crystal  space group  theory  remark  result
FePdF5  C2  r2SCAN+U  -  cell volume (Z = 4) 360.6 Å³
LiCl  P63mc  r2SCAN  -  unit cell volume 80.99 Å³; number of atoms in the cell 4
hexagonal tungsten carbide  P-6m2, hexagonal  r2SCAN  -  volume of the unit cell (2 atoms) 20.84 Å³; volume per atom 10.42 Å³
U2Ir2Sn  P4/mbm, tetragonal  rVV10  doubtful  unit-cell volume (Z = 2) 216.7 Å³
Mg3ZnO4  R-3m, rhombohedral  SevenNet-0 (machine-learned potential)  -  unit cell volume (hexagonal axes) 234.7 Å³; number of formula units Z 3; volume per atom 9.778 Å³
Rh3Ni3Ru2Al8  P4/mmm, tetragonal  r2SCAN  -  conventional cell volume 203.3 Å³; number of formula units Z 1
InGa5P3Sb3  P3m1, trigonal  LDA  -  conventional cell volume (12 atoms) 294.5 Å³
RbAu3  P6/mmm, hexagonal  r2SCAN  -  volume of the conventional unit cell 120.2 Å³; number of formula units Z 1
Co3Cu  P63/mmc  PBEsol  -  unit cell volume 85.07 Å³; number of formula units Z 2
IrVTe4  Pmn21  r2SCAN+rVV10  -  unit cell volume 612.0 Å³; number of formula units Z 4
LaAg  Pm-3m, cubic  PBEsol  -  conventional cell volume (Z = 1) 52.95 Å³
Zr2Co3RhIn2  Pn-3m  r2SCAN  -  unit cell volume (16 atoms) 257.1 Å³